Computed values

| Formula | Symmetry | Method | Result |
|---|---|---|---|
| NaLiMnCl6 | P312 | r2SCAN+U | electron DOS effective mass 5.7 m_e; effective density of states in the conduction band at 300 K 3.4e+20 cm^-3; ΔE to next CB (same spin) 0.08 eV; exchange splitting between the conduction band minima of the two spin channels 1.85 eV; m_h 7.9 m_e; hole density-of-states effective mass 8.4 m_e |
| Li6CoBr6Cl2 | R-3m | r2SCAN+U | electron DOS effective mass 17 m_e; effective density of states in the conduction band at 300 K 1.7e+21 cm^-3; ΔE to next CB (same spin) 0.44 eV; m_h 1.8 m_e; hole density-of-states effective mass 2.7 m_e; effective DOS N_v (T = 300 K) 1.1e+20 cm^-3 |